Computed values

r2SCAN predicts that CaY₂Mg [P4/mmm, no. 123] has a 4d orbital population per Y atom (occupied states) of 2.3 and a centroid of the occupied Y 4d PDOS (EF = 0) of -0.84 eV.

r2SCAN predicts that Y₆RhGa₂ [P6̄2m, no. 189] has a 4d orbital population per Y atom (occupied states) of 2.0, a centroid of the occupied Y 4d PDOS (EF = 0) of -1.44 eV, a 4d orbital population per Rh atom (occupied states) of 8.4, a centroid of the occupied Rh 4d PDOS (EF = 0) of -2.50 eV, a 4s orbital population per Ga atom (occupied states) of 1.2 and a centroid of the occupied Ga 4s PDOS (EF = 0) of -6.10 eV.

r2SCAN predicts that Hf₅Ge₂Sb₂ [Cmce, no. 64] has a 5s orbital population per Sb atom (occupied states) of 1.4, a centroid of the occupied Sb 5s PDOS (EF = 0) of -10.50 eV, a 5p orbital population per Sb atom (occupied states) of 3.6 and a centroid of the occupied Sb 5p PDOS (EF = 0) of -3.79 eV.

r2SCAN gives SrRuGa₆ [P4/mmm, no. 123] a 4d orbital population per Ru atom (occupied states) of 7.6, a centroid of the occupied Ru 4d PDOS (EF = 0) of -1.94 eV, a 4s orbital population per Ga atom (occupied states) of 1.1, a centroid of the occupied Ga 4s PDOS (EF = 0) of -6.47 eV, a 4p orbital population per Ga atom (occupied states) of 2.1 and a centroid of the occupied Ga 4p PDOS (EF = 0) of -3.31 eV.

r2SCAN gives Ti₃Nb₃Si₂ [R32, no. 155] a 3d orbital population per Ti atom (occupied states) of 2.9, a centroid of the occupied Ti 3d PDOS (EF = 0) of -1.57 eV, a 4d orbital population per Nb atom (occupied states) of 4.5, a centroid of the occupied Nb 4d PDOS (EF = 0) of -1.89 eV, a 3p orbital population per Si atom (occupied states) of 3.1 and a centroid of the occupied Si 3p PDOS (EF = 0) of -3.29 eV.

r2SCAN predicts that YbCoH₃ [Pm3̄m, no. 221] has a 1s orbital population per H atom (occupied states) of 1.1 and an occupied H 1s band center relative to the valence band maximum of -6.69 eV.

r²SCAN+U gives Fe2IrO6 [Pnnm] a 3d orbital population per Fe atom (occupied states) of 5.6, an occupied Fe 3d band center relative to the valence band maximum of -5.98 eV, a 5d orbital population per Ir atom (occupied states) of 6.1, an occupied Ir 5d band center relative to the valence band maximum of -4.87 eV, a 2p orbital population per O atom (occupied states) of 5.0 and an occupied O 2p band center relative to the valence band maximum of -3.36 eV.

r²SCAN+rVV10 predicts that C₁₈H₁₆ClN₂OP [P1̄, no. 2] has a 2p orbital population per O atom (occupied states) of 5.0, an occupied O 2p band center relative to the valence band maximum of -3.23 eV, a 2p orbital population per N atom (occupied states) of 3.7, an occupied N 2p band center relative to the valence band maximum of -4.73 eV, a 3p orbital population per Cl atom (occupied states) of 5.1 and an occupied Cl 3p band center relative to the valence band maximum of -3.72 eV.